When Ge1 Sb3 Te6 in P2$_{1}$/m, No. 11 is calculated with r2SCAN+rVV10, the elongation of the equilibrium shape is 1.1, the flatness of the equilibrium shape is 1.56, the share of the equilibrium shape on its main form of face is 33 %, the mean surface energy of the equilibrium shape is 0.27 J/m², the formation energy of a 5 nm particle is 0.021 eV per atom and the sphericity of the equilibrium shape is 0.89. We ran DFT (r2SCAN) on Cr1 Mo1 Zr1 in Imma, No. 74 and found that its elongation of the equilibrium shape is 1.04, its flatness of the equilibrium shape is 1.01, its mean surface energy of the equilibrium shape is 2.38 J/m², its formation energy of a 5 nm particle is 0.323 eV per atom and its sphericity of the equilibrium shape is 0.97. When VFe in Pm-3m is calculated with DFT (r2SCAN), the elongation of the equilibrium shape is 1, the flatness of the equilibrium shape is 1, the mean surface energy of the equilibrium shape is 2.514 J/m², the formation energy of a 5 nm particle is 0.194 eV per atom and the sphericity of the equilibrium shape is 0.96. We ran DFT (r2SCAN) on orthorhombic IrSi and found that its elongation of the equilibrium shape is 1.01, its flatness of the equilibrium shape is 1.34, its share of the equilibrium shape on its main form of face is 39 %, its mean surface energy of the equilibrium shape is 1.975 J/m², its formation energy of a 5 nm particle is -0.506 eV per atom and its sphericity of the equilibrium shape is 0.93. We ran DFT (r2SCAN) on As1 Ce1 Cu1 N1 in P4/nmm, No. 129 and found that its elongation of the equilibrium shape is 1, its flatness of the equilibrium shape is 1.21, its mean surface energy of the equilibrium shape is 0.86 J/m², its formation energy of a 5 nm particle is -0.907 eV per atom, its sphericity of the equilibrium shape is 0.91 and its share of the equilibrium shape on {001} is 0.0 %. When F6 Ni2 Pb1 in P$\bar{3}$1m, No. 162 is calculated with r2SCAN+U, the elongation of the equilibrium shape is 1, the flatness of the equilibrium shape is 1.07, the mean surface energy of the equilibrium shape is 0.51 J/m², the formation energy of a 5 nm particle is -2.326 eV per atom and the sphericity of the equilibrium shape is 0.908. We ran DFT (r2SCAN) on C2 Er1 U1 in R$\bar{3}$m, No. 166 and found that its elongation of the equilibrium shape is 1, its flatness of the equilibrium shape is 1.018, its mean surface energy of the equilibrium shape is 1.16 J/m² and its formation energy of a 5 nm particle is -0.308 eV per atom. When As4 Cd2 Ge1 Si1 in I$\bar{4}$, No. 82 is calculated with r2SCAN+rVV10, the elongation of the equilibrium shape is 1, the flatness of the equilibrium shape is 1.016, the share of the equilibrium shape on its main form of face is 37 %, the mean surface energy of the equilibrium shape is 0.78 J/m², the formation energy of a 5 nm particle is -0.011 eV per atom and the sphericity of the equilibrium shape is 0.95. When Cu1 La3 O6 in P2/m, No. 10 is calculated with r2SCAN+U, the elongation of the equilibrium shape is 1.01, the flatness of the equilibrium shape is 1.26, the share of the equilibrium shape on its main form of face is 54 %, the mean surface energy of the equilibrium shape is 0.90 J/m², the formation energy of a 5 nm particle is -2.912 eV per atom and the sphericity of the equilibrium shape is 0.885.